Computed values

MS2 predicts that pyrite-type PtSb2 (Pa-3) has a cell volume of 270.1 Å³, a number of formula units Z of 4 and a volume per atom of 22.51 Å³.

rVV10 predicts that Sc2Ge2S5 (P-3m1, No. 164) has a cell volume of 192.6 Å³ and a number of formula units Z of 1.